| compound | case | functional | remark | potential step from the dopant (rise of SiO2's bands against Si's) [eV] |
|---|---|---|---|---|
| As substituting for Si at the Si(001)/SiO2 interface (graded model) | 1.69·10¹⁴ at./cm² | HSE06 | a nearly equal site gives another shift; includes band bending; an idealized interface; this method failed its lab check | -0.74 |